Formula	Space group	Functional	Remark	Directionally averaged hole effective mass (harmonic mean) [m_e]
LiH2I	P21/m	rev-vdW-DF2	doubtful	0.724